GaFe6Ge (space group P4/mmm, no. 123); GAM; volume of the unit cell 99.72 Å³; number of formula units Z 1
half-Heusler PbAuLa; r2SCAN; unit cell volume (Z = 4) 350.0 Å³
LaBiSbO6 (space group P2/c); r2SCAN+rVV10; volume of the unit cell 542.9 Å³; number of atoms in the cell 36
SnZrMn2O6 (space group R3, no. 146); PET-OMat-S (machine-learned potential) (remark: not the ground state); unit-cell volume (hexagonal axes, Z = 3) 372.9 Å³; volume per atom 12.43 Å³